Simulation summary

| Compound | Space group | Theory | Result |
|---|---|---|---|
| Cu₂CrTi₃P₆O₂₄ | P1 | r²SCAN+U | formation energy -2.5 eV atom⁻¹ |
| Al₂Cr₃TaC₂ | P3m1 | r²SCAN | (ρλ)_max (worst transport axis) 141 ×10⁻¹⁶ Ω m² |